First-principles data

We ran DFT (r2SCAN) on Ca$_{2}$AuZn$_{2}$As$_{3}$ [P6$_{3}$/mmc] and found that its cell volume is 347.5 Å³ and its number of atoms in the cell is 16.
We ran DFT-PBEsol on NaSr$_{2}$SiI [P4mm] and found that its cell volume is 209.9 Å³, its number of formula units Z is 1 and its volume per atom is 41.99 Å³.
When Ba$_{2}$Pt$_{4}$AgAs$_{3}$ [P$\bar{4}$m2] is calculated with DFT (r2SCAN), the cell volume is 212.6 Å³ and the number of atoms in the cell is 10.
We ran r2SCAN+rVV10 on K$_{3}$BSe$_{3}$ [P2$_{1}$/m] and found that its cell volume is 406.3 Å³ and its number of atoms in the cell is 14.
When PtNiSi [P4/nmm] is calculated with HSEsol+SOC, the cell volume is 73.42 Å³ and the number of formula units Z is 2.
We ran DFT (r2SCAN) on Mn$_{2}$Os [Pnma] and found that its cell volume (12 atoms) is 163.4 Å³ and its volume per atom is 13.62 Å³.
We ran DFT (r2SCAN) on PbZn$_{2}$Se$_{2}$Te [P3m1] and found that its cell volume (Z = 2) is 350.5 Å³ and its volume per atom is 29.21 Å³.
We ran r2SCAN+D3(BJ) on MgTiGa$_{6}$ [P4/mmm] and found that its cell volume (Z = 1) is 127.4 Å³.
When Sr$_{5}$GeAs$_{2}$ [Pnma] is calculated with DFT (r2SCAN), the cell volume (32 atoms) is 1054 Å³.
We ran DFT (r2SCAN) on tetragonal lanthanum dicarbide and found that its cell volume is 102.8 Å³, its number of atoms in the cell is 6 and its volume per atom is 17.13 Å³.
When Ti$_{2}$Mo$_{2}$AlC$_{3}$ MAX phase is calculated with DFT (r2SCAN), the cell volume is 185.4 Å³, the number of atoms in the cell is 16 and the volume per atom is 11.59 Å³.
When Sc$_{2}$V$_{3}$O$_{8}$ [C2/m] is calculated with DFT (r2SCAN), the cell volume (Z = 2) is 297.4 Å³ and the volume per atom is 11.44 Å³.